Calculated properties

PBEsol+DMFT run on Co₃Ir₂Rh(112̄0) in P3m1, 3.9 Å thick finished: electronic specific heat coefficient Cel/T = 117.90 mJ/(mol K²)
PBEsol+DMFT run on AgCu₄Pt₂Ru in R3̄m finished: electronic specific heat coefficient Cel/T = 32.456 mJ/(mol K²)
PBEsol+DMFT run on Fe₂GaMoN in P4/mmm finished: electronic specific heat coefficient Cel/T = 82.00 mJ/(mol K²)
PBEsol+DMFT run on VSnS3Se in Ima2, -2% biaxial strain in the (001) plane finished: electronic specific heat coefficient Cel/T = 22.608 mJ/(mol K²)
PBEsol+DMFT run on CoNi₇ in Fm3̄m, (001) in-plane biaxial strain of -1.5% finished: electronic specific heat coefficient Cel/T = 168.48 mJ/(mol K²)
PBEsol+DMFT run on NiP₂Ta in P6₃/mmc finished: electronic specific heat coefficient Cel/T = 4.028 mJ/(mol K²)
PBEsol+DMFT run on BrI₅Tl₂V in I4mm finished: electronic specific heat coefficient Cel/T = 74.538 mJ/(mol K²)
PBEsol+DMFT run on H₂O₅V₂ in C2/m, (001) in-plane biaxial strain of -2.4% finished: electronic specific heat coefficient Cel/T = 41.841 mJ/(mol K²)
PBEsol+DMFT run on RuPt3, (110) film, about 10 Å thick ({100} on the underlying cubic axes), with Au for the outermost Pt finished: electronic specific heat coefficient Cel/T = 25.136 mJ/(mol K²)
PBEsol+DMFT run on NbO₆Sr₂Ti in I4/m finished: electronic specific heat coefficient Cel/T = 8.23 mJ/(mol K²)
PBEsol+DMFT run on HfTiIr4Ga2 in Cmmm finished: electronic specific heat coefficient Cel/T = 4.464 mJ/(mol K²)
PBEsol+DMFT run on Hf₂Se₃Te₃Ti in P3m1 finished: electronic specific heat coefficient Cel/T = 5.409 mJ/(mol K²)
PBEsol+DMFT run on Pd₃Sn in R3̄m finished: electronic specific heat coefficient Cel/T = 1.532 mJ/(mol K²)
PBEsol+DMFT run on Mo₃Rh in Pm3̄n finished: electronic specific heat coefficient Cel/T = 15.068 mJ/(mol K²)
PBEsol+DMFT run on Hf₃NbSe₇Te in P3m1 finished: electronic specific heat coefficient Cel/T = 8.71 mJ/(mol K²)
PBEsol+DMFT run on Nb₄Pd in Fmmm finished: electronic specific heat coefficient Cel/T = 12.155 mJ/(mol K²)
PBEsol+DMFT run on Al₄Co₅Si in P4/mmm finished: electronic specific heat coefficient Cel/T = 23.91 mJ/(mol K²)
PBEsol+DMFT run on B₂Co₃Pt in Fmm2 finished: electronic specific heat coefficient Cel/T = 43.518 mJ/(mol K²)
PBEsol+DMFT run on MgNiSn₂(100) in Cmmm, 4.6 Å thick finished: electronic specific heat coefficient Cel/T = 4.896 mJ/(mol K²)
PBEsol+DMFT run on Al₅CoPt₄ in P4/mmm finished: electronic specific heat coefficient Cel/T = 13.03 mJ/(mol K²)
PBEsol+DMFT run on IrTi₂ in I4/mcm, lattice parameters set to Zr₂Ir values finished: electronic specific heat coefficient Cel/T = 11.892 mJ/(mol K²)
PBEsol+DMFT run on CoGa₅Pd₄ in P4/mmm finished: electronic specific heat coefficient Cel/T = 16.31 mJ/(mol K²)
PBEsol+DMFT run on B₆ScV₂(101̄0) in P6/mmm, 4.5 Å thick finished: electronic specific heat coefficient Cel/T = 15.750 mJ/(mol K²)
PBEsol+DMFT run on CoIn₃Mg in Pm3̄m finished: electronic specific heat coefficient Cel/T = 7.540 mJ/(mol K²)
PBEsol+DMFT run on Ag₃Al₃Co₂ in Cm finished: electronic specific heat coefficient Cel/T = 22.400 mJ/(mol K²)
PBEsol+DMFT run on NiAs-type NiSe finished: electronic specific heat coefficient Cel/T = 4.086 mJ/(mol K²)
PBEsol+DMFT run on As₄Co₃Rh in Pm finished: electronic specific heat coefficient Cel/T = 14.672 mJ/(mol K²)
PBEsol+DMFT run on Co₃Pt₂Rh in Pmm2 finished: electronic specific heat coefficient Cel/T = 97.98 mJ/(mol K²)
PBEsol+DMFT run on Fe₂Sb₃(101̄1) in R3̄c, 7.8 Å thick finished: electronic specific heat coefficient Cel/T = 53.55 mJ/(mol K²)
PBEsol+DMFT run on MnP-type SV, (010) in-plane biaxial strain of -2.4% finished: electronic specific heat coefficient Cel/T = 6.024 mJ/(mol K²)
PBEsol+DMFT run on Ge₃Ir₄V in I4/mmm finished: electronic specific heat coefficient Cel/T = 49.472 mJ/(mol K²)
PBEsol+DMFT run on AlC₂SeTi₄ in P6̄m2 finished: electronic specific heat coefficient Cel/T = 5.152 mJ/(mol K²)